Task: estimate the r2SCAN meta-GGA result for WTiIr2O8 in Cmm2.
Answer: electronic density of states near the Fermi level (within about 0.4 eV) 0.046 states/eV per atom

Q: What does AM05 give for Fe3Pt8 in C2/m?
A: The electronic density of states near the Fermi level (within about 0.4 eV) is 0.995 states/eV per atom, the near-EF spin polarization is -14.07 % and the maximum local spin moment is 3.132 Bohr magnetons.

Task: estimate the r2SCAN meta-GGA result for ordered Mo₀.₅W₀.₅Ir₂Al in No. 123.
Answer: electronic density of states near the Fermi level (within about 0.4 eV) 0.312 states/eV per atom

Task: estimate the HSE06 hybrid DFT result for the point defect P(Te) in TiTe in No. 62 (on 1 of 16 sublattice sites).
Answer: electronic density of states near the Fermi level (within about 0.4 eV) 0.456 states/eV per atom

Task: estimate the HSE06 hybrid DFT result for the point defect Sc(La) in CuLaO₃ in No. 167 (on 1 of 8 sublattice sites).
Answer: electronic density of states near the Fermi level (within about 0.4 eV) 0.186 states/eV per atom

Q: What does HSE06 hybrid DFT give for the point defect Nb(Mo) (6-fold site) in Mo₃C₂Si in No. 194 (on 1 of 24 sublattice sites) (remark: doubtful: the cells may differ in a second way, such as a distortion that only some of them made, so their differences needn't come from the stated change)?
A: The electronic density of states near the Fermi level (within about 0.4 eV) is 0.477 states/eV per atom.

Task: estimate the HSE06 hybrid DFT result for the point defect Ti(Mn) in IrMnZr in No. 12 (on 1 of 12 sublattice sites).
Answer: electronic density of states near the Fermi level (within about 0.4 eV) 0.604 states/eV per atom, near-EF spin polarization -0.37 % and maximum local spin moment 3.740 Bohr magnetons

Task: estimate the HSE06 hybrid DFT result for Cu₄YMg in No. 216.
Answer: electronic density of states near the Fermi level (within about 0.4 eV) 0.320 states/eV per atom

Q: What does r2SCAN meta-GGA give for the point defect Bi(Cu) in fcc Cu (on 1 of 27 sublattice sites) (remark: doubtful)?
A: The electronic density of states near the Fermi level (within about 0.4 eV) is 0.313 states/eV per atom.

Task: estimate the DFT (PBEsol) result for the point defect Ni(Pt) (q = 0) (next to 2 Co, 10 Fe and 2 Ni) in NiPt₂Co₂Fe₁₁ in No. 25 (32 atoms per supercell).
Answer: electronic density of states near the Fermi level (within about 0.4 eV) 0.909 states/eV per atom, near-EF spin polarization -51.73 %, total spin moment ms of the cell 69.36 Bohr magnetons and maximum local spin moment 2.793 Bohr magnetons

Task: estimate the HSE06 hybrid DFT result for Hf3TiN in Pm-3m.
Answer: electronic density of states near the Fermi level (within about 0.4 eV) 0.705 states/eV per atom, isotropic shear modulus μ (Hill approximation) 98.19 GPa, E_Hill 243.9 GPa, c11 273.1 GPa, c12 99.76 GPa and c44 106.7 GPa

Q: What does DFT (PBEsol) give for ScHf2Fe9 in R-3m?
A: The electronic density of states near the Fermi level (within about 0.4 eV) is 0.995 states/eV per atom, the near-EF spin polarization is -2.79 % and the maximum local spin moment is 1.932 Bohr magnetons.

Task: estimate the SG4 result for AlSc in No. 11.
Answer: electronic density of states near the Fermi level (within about 0.4 eV) 0.971 states/eV per atom

Task: estimate the r2SCAN meta-GGA result for the point defect Li(Ag) in AgTi₂ in No. 139 (on 1 of 9 sublattice sites).
Answer: electronic density of states near the Fermi level (within about 0.4 eV) 0.766 states/eV per atom

Task: estimate the DFT (PBEsol) result for FePt5 in Cmmm (no spin).
Answer: electronic density of states near the Fermi level (within about 0.4 eV) 1.807 states/eV per atom and energy relative to the ferromagnetically initialized state 1049 meV per Fe atom

Task: estimate the DFT (PBEsol) result for the point defect Zr(Pd) (q = 0) in PdRuZr₂ in No. 123 (32 atoms per supercell).
Answer: electronic density of states near the Fermi level (within about 0.4 eV) 0.855 states/eV per atom

Q: What does optB88-vdW give for Rh₁₀ScZr in No. 12 (uniaxial strain ε = -2.25% along [100])?
A: The electronic density of states near the Fermi level (within about 0.4 eV) is 1.145 states/eV per atom.

Q: What does HSE06 hybrid DFT give for the point defect Zr(Pb) (q = 0) in Pb₃Zr₅Sb in No. 193 (36 atoms per supercell)?
A: The electronic density of states near the Fermi level (within about 0.4 eV) is 0.453 states/eV per atom.

Q: What does AM05 give for the point defect Rh(Pd) (4-fold site) in Pd₂Si in No. 157 (on 1 of 18 sublattice sites)?
A: The electronic density of states near the Fermi level (within about 0.4 eV) is 0.274 states/eV per atom.

Task: estimate the r2SCAN meta-GGA result for the point defect W(Ti) in CoFeTi₂Sb₂ in No. 115 (on 1 of 8 sublattice sites).
Answer: electronic density of states near the Fermi level (within about 0.4 eV) 0.323 states/eV per atom, near-EF spin polarization -68.15 %, total spin moment ms of the cell 2 Bohr magnetons and maximum local spin moment 1.555 Bohr magnetons

Q: What does rev-vdW-DF2 give for ordered Zr₀.₅Ti₀.₅SeTe in No. 156?
A: The electronic density of states near the Fermi level (within about 0.4 eV) is 0.425 states/eV per atom.

Q: What does DFT (PBEsol) give for UCuSn in P63/mmc?
A: The electronic density of states near the Fermi level (within about 0.4 eV) is 1.480 states/eV per atom, the near-EF spin polarization is 38.93 % and the maximum local spin moment is 2.354 Bohr magnetons.

Task: estimate the DFT-LDA result for the point defect Ge(Si) in TiZr₄ScSi₄ in No. 83 (on 1 of 16 sublattice sites).
Answer: electronic density of states near the Fermi level (within about 0.4 eV) 0.839 states/eV per atom

Q: What does r2SCAN+rVV10 give for Y2SiGe in Amm2 (1 + 1 superlattice)?
A: The electronic density of states near the Fermi level (within about 0.4 eV) is 0.472 states/eV per atom.

Task: estimate the r2SCAN+SOC result for Al₃Ag₇ in No. 2.
Answer: electronic density of states near the Fermi level (within about 0.4 eV) 0.252 states/eV per atom

Task: estimate the r2SCAN+D3(BJ) result for V2Sn3S6Se4 in P3m1 (remark: doubtful: the cells may differ in a second way, such as a distortion that only some of them made, so their differences needn't come from the stated change).
Answer: electronic density of states near the Fermi level (within about 0.4 eV) 0.346 states/eV per atom

Q: What does TM give for the point defect Zn(La) (q = 0) in Zn₃La₂Ca in No. 123 (24 atoms per supercell)?
A: The electronic density of states near the Fermi level (within about 0.4 eV) is 0.822 states/eV per atom.

Q: What does DFT-LDA give for the point defect La(Y) (q = 0) in AlGaYLa in No. 216 (32 atoms per supercell)?
A: The electronic density of states near the Fermi level (within about 0.4 eV) is 0.577 states/eV per atom.

Q: What does TPSS give for In₂TeN in No. 123?
A: The electronic density of states near the Fermi level (within about 0.4 eV) is 0.286 states/eV per atom.

Task: estimate the r2SCAN meta-GGA result for PtNi₃Ba₈ in No. 166.
Answer: electronic density of states near the Fermi level (within about 0.4 eV) 0.644 states/eV per atom, highest zone-center phonon frequency of the computed cell 108.7 cm-1 and ΔH_mix relative to Ba₂Pt (R3̄m) and Ba₂Ni (R3̄m) 2.518 meV atom⁻¹

Task: estimate the DFT (PBEsol) result for the point defect V(Mg) (q = 0) (12-fold site) in Ga₂CuMg₆ in No. 189 (27 atoms per supercell).
Answer: electronic density of states near the Fermi level (within about 0.4 eV) 0.377 states/eV per atom

Q: What does DFT (PBEsol) give for Pt₃Co₇Fe₂ in No. 8 (-3% equibiaxial strain in (001))?
A: The electronic density of states near the Fermi level (within about 0.4 eV) is 1.072 states/eV per atom, the near-EF spin polarization is -40.40 %, the maximum local spin moment is 2.651 Bohr magnetons, the energy difference ΔE with respect to the unstrained lattice is 32.17 meV atom⁻¹ and the mean in-plane normal stress in the tension-positive convention is -15.52 GPa.